Compound & Space group & Case & Theory & Result \\
\hline
rhombohedral HfCoPtIn intermetallic & R3m & neutral Hf antisite on the Co site, 32-atom cell & PBEsol+DMFT & largest long-lived d-shell local moment in the paramagnetic state 1.321 μ_B; largest instantaneous d-electron local moment 1.686 μ_B \\
tetragonal SrFeAlSe$_{4}$ (strontium iron aluminum selenide) & P4/nbm & at 3 GPa & PBEsol+DMFT & largest long-lived d-shell local moment in the paramagnetic state 3.177 μ_B; largest instantaneous d-electron local moment 3.292 μ_B \\
trigonal FeCo$_{9}$Ni$_{2}$ intermetallic & P3m1 & - & PBEsol+DMFT & largest long-lived d-shell local moment in the paramagnetic state 1.541 μ_B; largest instantaneous d-electron local moment 2.270 μ_B; quasiparticle mass renormalisation 2.148 \\
NaMoO2 & P-1 & - & PBEsol+DMFT & largest long-lived d-shell local moment in the paramagnetic state 0.067 μ_B; largest instantaneous d-electron local moment 1.592 μ_B \\
TiMn2Sb & Fm-3m & (110) surface, 4.2 Å film & PBEsol+DMFT & largest long-lived d-shell local moment in the paramagnetic state 1.899 μ_B; largest instantaneous d-electron local moment 2.637 μ_B; quasiparticle mass renormalisation 3.784 \\
hexagonal iron germanide & - & Be on the Ge site (site 2 of 2), 1 in 18 & PBEsol+DMFT & largest long-lived d-shell local moment in the paramagnetic state 1.066 μ_B; largest instantaneous d-electron local moment 1.933 μ_B \\
hexagonal H$_{4}$MnNBr$_{3}$ & P6$_{3}$ & on the lattice of H4FeNBr3 & PBEsol+DMFT & largest long-lived d-shell local moment in the paramagnetic state 4.851 μ_B; largest instantaneous d-electron local moment 4.866 μ_B \\
rhombohedral Cs$_{4}$CrGeBr$_{12}$ & R$\bar{3}$m & +3% uniaxial strain along [0001], other dimensions held & PBEsol+DMFT & largest long-lived d-shell local moment in the paramagnetic state 3.048 μ_B; largest instantaneous d-electron local moment 3.294 μ_B \\